r2SCAN run on Li3MnPtO6 (C2) finished: VB1–VB2 splitting in the spin channel of the VBM = 0.04 eV
r2SCAN run on Hf5N4 (R-3m) finished: ratio of absorption cross-section to particle volume for a small sphere suspended in water at wavelengths of 400 to 700 nm = 29 μm²/μm³, ratio of absorption cross-section to particle volume for a small sphere suspended in water at wavelengths of 700 to 1350 nm = 3.6 μm²/μm³
r2SCAN + SOC run on HfGeO4 (I41/amd), conduction-band electrons finished: peak relaxation-time-normalized power factor at 300 K = 2.9 ×10¹⁰ W/(m K² s), peak relaxation-time-normalized power factor at 600 K = 7.8 ×10¹⁰ W/(m K² s), peak relaxation-time-normalized power factor at 900 K = 14 ×10¹⁰ W/(m K² s)
r2SCAN+rVV10 run on IrAsS (Pca21) finished: modulus of rigidity (G) = 125 GPa, elastic modulus = 307 GPa
r2SCAN+U run on Rb3MoO4 (Pnma) (remark: the magnetic order is undecided) finished: total magnetic moment per atom = 0.12 μ_B/atom
r2SCAN+rVV10 run on C12H11AgF3N3O3S2 (P-1) finished: hull distance = 291 meV per atom, cohesive energy Ec = 4.75 eV/atom, calculated density = 2.10 g/cm^3
r2SCAN run on Hf5C4Cl2 (P-3m1) finished: volume = 15.1 A^3/atom
r2SCAN+rVV10 run on Na7Cd2 (P-3m1) finished: K0 = 13 GPa